Li$_2$CaHfF$_8$ in No. 82 by DFT-r2SCAN → bulk modulus 83 GPa